Calculated properties

At the r2SCAN+rVV10 level, Rb9I7 [Immm] shows a unit cell volume of 1752 Å³ and a number of formula units Z of 2.
According to DFT-r2SCAN, Rb2MoH4Br2 [I4/mmm] has a unit cell volume of 409.4 Å³ and a number of formula units Z of 2.
According to DFT-r2SCAN, VCo₃B₂ [P6/mmm] has a unit cell volume of 55.85 Å³, a number of atoms in the cell of 6 and a volume per atom of 9.308 Å³.
According to DFT-r2SCAN, HfAuGa [P6̄m2] has a unit cell volume of 108.7 Å³ and a number of atoms in the cell of 6.
At the PET-OMat-S (machine-learned potential) level, Zr4S7Te [R3m] shows a unit cell volume (hexagonal axes) of 897.1 Å³ and a number of formula units Z of 3.
According to PBE+D3(BJ), InBi [P4/nmm] has a unit cell volume of 118.9 Å³ and a number of atoms in the cell of 4.
According to DFT-r2SCAN, Ba2TiWO6 [Fm-3m] has a unit cell volume (40 atoms) of 521.2 Å³.
At the DFT-HSE06 level, MgBeSi₂Sb₄ [I4̄] shows a unit cell volume of 434.7 Å³, a number of formula units Z of 2 and a volume per atom of 27.17 Å³.
According to PET-MAD-S 1.6 (machine-learned potential), Fr₂Na₃ICl₄ [Cm] has a unit cell volume of 675.8 Å³ and a number of atoms in the cell of 20.
According to HISS, Cu₅In [P6̄2m] has a unit cell volume of 80.59 Å³ and a number of formula units Z of 1.
According to PBE+U, PbVBO₄ [Cmce] has a unit cell volume (Z = 8) of 686.0 Å³ and a volume per atom of 12.25 Å³.
At the MACE-MPA-0 (machine-learned potential) level, AlIn3SbAs3 [R3m] shows a unit cell volume (hexagonal axes) of 708.7 Å³, a number of formula units Z of 3 and a volume per atom of 29.53 Å³.
At the DFT-r2SCAN level, MoNi₁₅Si₂₄ [P3m1] shows a unit cell volume of 524.0 Å³ and a number of formula units Z of 1.
At the DFT-r2SCAN level, ordered Ta₀.₅Nb₂.₅Co [I4/mmm] shows a unit cell volume of 257.1 Å³, a number of atoms in the cell of 16 and a volume per atom of 16.07 Å³.
At the r2SCAN+SOC level, Y2Sc2Ge2N [I4/mmm] shows a unit cell volume (14 atoms) of 279.5 Å³ and a volume per atom of 19.97 Å³.
At the DFT-r2SCAN level, Pt6GaPb [P4/mmm] shows a unit cell volume of 128.9 Å³, a number of atoms in the cell of 8 and a volume per atom of 16.11 Å³.
At the r2SCAN+rVV10 level, SnGe9 [P21] shows a unit cell volume of 472.8 Å³ and a number of formula units Z of 2.
According to DFT-PBEsol, Al3NP2 [Imm2] has a unit cell volume of 197.2 Å³ and a number of formula units Z of 2.
At the DFT-r2SCAN level, Zn₅S₄Te [I4̄] shows a unit cell volume of 422.9 Å³ and a number of formula units Z of 2.
According to r2SCAN+SOC, K₂SnH₆ [Fm3̄m] has a unit cell volume (Z = 4) of 554.5 Å³.
According to PET-OMat-S (machine-learned potential), Cu₂HgI₄ [P4̄2m] has a unit cell volume of 242.2 Å³, a number of formula units Z of 1 and a volume per atom of 34.60 Å³.
According to r2SCAN+U, LiCoP2O7 [P1] has a unit cell volume (Z = 1) of 114.1 Å³.
At the DFT-r2SCAN level, Ca(N₃)₂ [Fddd] shows a unit cell volume of 736.4 Å³, a number of atoms in the cell of 56 and a volume per atom of 13.15 Å³.
At the GAM level, SiGe [R3] shows a unit cell volume (hexagonal axes) of 487.7 Å³ and a number of formula units Z of 12.